DFT results

When cubic AsMgZr3 (No. 221) is calculated with HSE06, the unit-cell volume (5 atoms) is 125.5 Å³.